| crystal | symmetry | functional | theoretical energy band gap [eV] |
|---|---|---|---|
| ZnAl2Te4 (zinc aluminum telluride) | I-4 | hybrid DFT (HSE06) | 2.51 |
| AgCu2Sn5 | Cm | hybrid DFT (HSE06) | 0.00 |
| LiBaMnO3 | Cmcm | hybrid DFT (HSE06) | 3.13 |
| stannite Cu2HgSnTe4 | - | hybrid DFT (HSE06) | 0.37 |